DFT results

## MoTi2C2Si (P63mc, #186)
rSCAN results
cell volume V (Z = 2): 141.8 Å³

## AuLuSi (P-6m2, #187)
PET-OMat-S (machine-learned potential) results
cell volume V (Z = 2): 115.3 Å³

## P2O2Cl2F2 (P21/m)
r2SCAN+rVV10 results
cell volume V: 301.9 Å³
number of atoms in the cell: 16

## MoGaTe2 (P-1, #2)
r2SCAN+rVV10 results
cell volume V (Z = 18): 2192 Å³